Calculated properties

DFT-r2SCAN predicts that Pt3AlO2 (space group P-3m1, no. 164) has a net magnetic moment of 0.00 μB per formula unit. DFT-r2SCAN predicts that Sr2CrTaO6 (space group I4/m, no. 87) (remark: not the ground state) has a net magnetic moment of 3.00 μB per formula unit. DFT-r2SCAN gives Co3Ir (space group Pm-3m, no. 221) a net magnetic moment of 6.92 μB per formula unit. r2SCAN+rVV10 gives Na2PtP2 (space group P21/c, no. 14) a net magnetic moment of 0.00 μB per formula unit. DFT-HSE06 gives Pb2ZrRuO6 (space group P4mm, no. 99) (remark: another spin order may be lower) a net magnetic moment of 2.0 μB per formula unit. DFT-r2SCAN predicts that Cu4MnTe4 (space group I-42m, no. 121) has a net magnetic moment of 3.65 μB per formula unit. r2SCAN+rVV10 gives Co2Ni3 (space group R-3m, no. 166) a net magnetic moment of 5.78 μB per formula unit. r2SCAN+rVV10 predicts that Mg2ScCr3S8 (space group R-3m) has a net magnetic moment of 0.00 μB per formula unit. AM05 predicts that MgCuO2 (space group P-6m2, no. 187) has a net magnetic moment of 0.35 μB per formula unit. DFT-PBE gives Ru3NiGe6 (space group P-4c2) a net magnetic moment of 0.00 μB per formula unit. DFT (LDA) gives CaCrO2 (space group P4/mmm) (remark: not the ground state) a net magnetic moment of 2.82 μB per formula unit. DFT-r2SCAN gives Y2Ni2Pt5Cu (space group P4/mbm) a net magnetic moment of 1.31 μB per formula unit. DFT-r2SCAN gives Ba4VN4 (space group P-1, no. 2) a net magnetic moment of 0.00 μB per formula unit. WC gives CrVHfN3 (space group I4mm, no. 107) (remark: doubtful; another spin order may be lower) a net magnetic moment of 1.22 μB per formula unit. DFT-HSE06 gives Fe2CoSi (space group C2/m, no. 12) (remark: another spin order may be lower) a net magnetic moment of 7.82 μB per formula unit. DFT-r2SCAN gives LuY2C6 (space group I4/mmm) a net magnetic moment of 0.00 μB per formula unit. PBEsol+U predicts that K2MnS2 (space group Ibam, no. 72) (remark: other calculations of this phase find no net moment) has a net magnetic moment of 5.0 μB per formula unit. DFT-r2SCAN gives Li2CoOF2 (space group P4/nmm, no. 129) a net magnetic moment of 0.00 μB per formula unit. revPBE gives CoPd (space group P-6m2, no. 187) a net magnetic moment of 2.23 μB per formula unit. PBE+D3(BJ) predicts that CuCd2ZnO4 (space group P3m1, no. 156) (remark: another spin order may be lower) has a net magnetic moment of 0.62 μB per formula unit. r2SCAN+rVV10 gives KGdTe4 (space group P4/nbm, no. 125) a net magnetic moment of 0.00 μB per formula unit. r2SCAN+rVV10 predicts that Lu3InN2 (space group P63/mmc, no. 194) has a net magnetic moment of 0.00 μB per formula unit. DFT-r2SCAN predicts that MnRu3Ir2 (space group P2/m, no. 10) (remark: another spin order may be lower) has a net magnetic moment of 1.83 μB per formula unit. DFT-r2SCAN predicts that CaMg3Ge4P8 (space group P-4) has a net magnetic moment of 0.00 μB per formula unit.